Within r²SCAN+rVV10, monoclinic Cu<sub>2</sub>ZnSiTeS<sub>3</sub> in Cm, monoclinic is found to have a maximum M<sub>2</sub> (longitudinal acoustic mode) of 5.27 10⁻¹⁵ s³/kg, a maximum Brillouin figure of merit n⁷p²/(ρv) of 407.4 10⁻⁹ m² s/kg, a dn_avg/dP of 1.13 10⁻³ per GPa and a maximum stress-optic constant C of 33.7 per TPa.
Within r²SCAN+rVV10, triclinic Pb<sub>2</sub>B<sub>2</sub>O<sub>5</sub> in P1, triclinic is found to have a maximum M<sub>2</sub> (longitudinal acoustic mode) of 31.53 10⁻¹⁵ s³/kg, a maximum Brillouin figure of merit n⁷p²/(ρv) of 540 10⁻⁹ m² s/kg, a dn_avg/dP of 17.27 10⁻³ per GPa and a maximum stress-optic constant C of 15.04 per TPa.